formula	symmetry	case	theory	remark	γ_surf [J/m2]
γ-copper(I) bromide	-	(3 3 1) surface plane	r²SCAN+rVV10	may be polar	0.2
Li3LaN2	I-42d, tetragonal	(1 0 1) surface plane	r²SCAN	perhaps lowered by a distortion	0.4
TcFe6Ge	Cmmm	(010) surface	r²SCAN	-	2.2
Ga2SiS	I-42d, tetragonal	(2 1 1) surface plane	r²SCAN	-	0.8